First-principles data

titanium oxybromide in Pmmn by r2SCANh -> spin moment per Ti atom 0.68 μ_B